We ran r²SCAN on CdZnSnCaO4 in Pm and found that its cell volume is 130.9 Å³ and its number of formula units Z is 1.
When WRuO4 in Cmmm is calculated with PBEsol, the cell volume (Z = 2) is 128.3 Å³.
We ran r2SCAN+rVV10 on HgPrCsSe3 in Cmcm and found that its volume of the conventional unit cell is 780.0 Å³, its number of atoms in the cell is 24 and its volume per atom is 32.50 Å³.
When YGa2 in P6/mmm is calculated with vdW-DF-C09, the unit cell volume (Z = 1) is 61.12 Å³.
When InSc4N5 in C2/m is calculated with PET-OMAD-S (machine-learned potential), the volume of the unit cell is 228.4 Å³, the number of atoms in the cell is 20 and the volume per atom is 11.42 Å³.
When LiKO in Cmce is calculated with Hartree-Fock, the cell volume V is 360.7 Å³ and the number of formula units Z is 8.
When InRbP in C2/m is calculated with PBEsol, the unit cell volume (12 atoms) is 337.8 Å³.
When Sc3Ir2Hg3 in P-62m is calculated with r²SCAN, the unit cell volume is 154.9 Å³ and the number of atoms in the cell is 8.
When Al2TbC2 in P-3m1 is calculated with r²SCAN, the unit cell volume is 64.30 Å³ and the number of atoms in the cell is 5.
When Pt2RhTi3 in P4/mmm is calculated with PET-OMAD-S (machine-learned potential), the unit cell volume is 88.79 Å³ and the number of atoms in the cell is 6.
We ran r²SCAN on NaBa3Hf2Nb2O12 in P-4m2 and found that its volume of the unit cell (20 atoms) is 277.0 Å³.
When Mo2V10Sm in Immm is calculated with PBE, the cell volume (26 atoms) is 402.2 Å³.
We ran PET-OMAD-S (machine-learned potential) on Sc2Te3 in C2/c and found that its conventional cell volume (20 atoms) is 571.6 Å³.
We ran MACE-MPA-0 (machine-learned potential) on ZnCdO2 in C2/m and found that its unit-cell volume is 94.52 Å³, its number of atoms in the cell is 8 and its volume per atom is 11.82 Å³.
We ran r²SCAN on Pt2NbZr in Amm2 and found that its cell volume V is 140.7 Å³ and its number of atoms in the cell is 8.
We ran LDA on Zn5Mn in Cmmm and found that its unit cell volume (Z = 2) is 153.3 Å³ and its volume per atom is 12.78 Å³.
When TiRb2Br4I2 in C2/m is calculated with r²SCAN, the volume of the unit cell (18 atoms) is 651.4 Å³ and the volume per atom is 36.19 Å³.
When Nd6IrTe5 in C2/m is calculated with r2SCAN+rVV10, the unit cell volume is 757.4 Å³ and the number of atoms in the cell is 24.
When AlAgNa in Cmcm is calculated with r²SCAN, the volume of the conventional unit cell (Z = 4) is 264.7 Å³ and the volume per atom is 22.06 Å³.
We ran PBEsol on Rh2BaGeAs in Fmm2 and found that its volume of the conventional unit cell (20 atoms) is 416.4 Å³ and its volume per atom is 20.82 Å³.
When BiSbAs2SeTe5 in Cm is calculated with PET-MAD-S 1.6+D3(BJ) (machine-learned potential), the cell volume is 611.1 Å³ and the number of atoms in the cell is 20.
When Co3Ni2 in C2/m is calculated with EAM (force field), the unit cell volume is 110.6 Å³ and the number of formula units Z is 2.
When AgRhZr4 in P4/mmm is calculated with r²SCAN, the unit-cell volume is 122.1 Å³ and the number of atoms in the cell is 6.
We ran r²SCAN on Re3TaC2 in P-6m2 and found that its conventional cell volume is 72.18 Å³, its number of formula units Z is 1 and its volume per atom is 12.03 Å³.
When Ta2Ce3Si3 in P63/mcm is calculated with PBE, the unit cell volume is 325.1 Å³ and the number of atoms in the cell is 16.
When zavaritskite (BiOF) in P4/nmm is calculated with r²SCAN, the volume of the conventional unit cell (Z = 2) is 87.00 Å³.
We ran PBEsol on InGa2AlN2P2 in Pm and found that its unit-cell volume is 130.2 Å³, its number of atoms in the cell is 8 and its volume per atom is 16.28 Å³.
We ran r2SCAN+rVV10 on PdSe2I2Br4 in P-1 and found that its volume of the conventional unit cell (9 atoms) is 290.7 Å³.
When PbCsCl3 in R3m is calculated with PBEsol, the cell volume (hexagonal axes) is 530.3 Å³ and the number of formula units Z is 3.
When BiSn2Ni in P21/m is calculated with PET-OMat-S (machine-learned potential) (remark: doubtful), the unit-cell volume is 185.1 Å³, the number of atoms in the cell is 8 and the volume per atom is 23.14 Å³.
We ran rSCAN on RuIr in R-3m and found that its cell volume (hexagonal axes) is 83.09 Å³ and its number of atoms in the cell is 6.
When SnGe7 in P3m1 is calculated with SevenNet-0 (machine-learned potential), the conventional cell volume is 202.8 Å³, the number of formula units Z is 1 and the volume per atom is 25.36 Å³.